DFT results

Tl$_2$Ta$_4$O$_{11}$ (C222$_1$) by r²SCAN -> B$_0$ 189 GPa
1T-vanadium ditelluride, +2.25% shear strain between [1-100] and [11-20] by TM -> density of states N(E) averaged over approximately E$_F$ ± 0.2 eV 0.603 states/eV per atom, Fermi velocity averaged over the Fermi surface 2.621 10⁵ m/s, degree of spin polarisation around E$_F$ 65.96 %, highest spin magnetic moment among all atomic sites 1.361 μB